Within r²SCAN+rVV10, In2 Se5 (space group C2/m, #12) is found to have an electron mass parallel to the b-axis of 0.14 m₀, an electron mass 17° off the c-axis of 0.33 m₀ and an effective mass of conduction electrons along a direction inclined 17° to the reciprocal lattice vector a* of 0.43 m₀.